Calculated properties

r2SCAN run on GaK4B3C4 in Imm2 finished: unit cell volume (24 atoms) = 314.8 Å³, volume per atom = 13.12 Å³
PET-MAD-S 1.6 (machine-learned potential) run on BiMgK in P4/nmm finished: cell volume = 200.8 Å³, number of atoms in the cell = 6
MACE-MPA-0 (machine-learned potential) run on ZrHf5C3N3 in Cm finished: unit-cell volume = 292.9 Å³, number of atoms in the cell = 24
r2SCAN+U run on NiCs2O3 in Cmcm finished: volume of the conventional unit cell = 460.8 Å³, number of formula units Z = 4
PBEsol run on rhombohedral KO3I finished: conventional cell volume (hexagonal axes, 15 atoms) = 256.3 Å³
r2SCAN run on MgCuO2 in Cmme finished: unit cell volume (16 atoms) = 150.7 Å³, volume per atom = 9.420 Å³
PBEsol run on indium monoiodide (InI) in Cmcm finished: unit cell volume = 277.2 Å³, number of atoms in the cell = 8, volume per atom = 34.65 Å³
LDA run on GaInK2H4 in Amm2 finished: unit-cell volume (16 atoms) = 286.3 Å³
r2SCAN run on RhSn in P63/mmc finished: conventional cell volume (Z = 2) = 76.14 Å³
r2SCAN run on B2 PdBe in Pm-3m finished: conventional cell volume (Z = 1) = 22.30 Å³
r2SCAN run on Hf2ZrVO8 in P-42m finished: cell volume = 127.9 Å³, number of formula units Z = 1
PET-MAD-S 1.6 (machine-learned potential) run on CdZrZnSn in Pmmm finished: cell volume = 79.49 Å³, number of atoms in the cell = 4
Buckingham (force field) run on fluorite titanium(IV) oxide in Fm-3m finished: unit cell volume = 111.0 Å³, number of atoms in the cell = 12
r2SCAN run on Cu5V4O12 in C2/c finished: volume of the conventional unit cell = 870.4 Å³, number of formula units Z = 4
optB86b-vdW run on dipalladium silicide (Pd2Si) in P4/nmm finished: unit cell volume = 87.90 Å³, number of formula units Z = 2
PBEsol run on NbNBr in Pmn2_1 finished: unit-cell volume (Z = 2) = 132.7 Å³, volume per atom = 22.11 Å³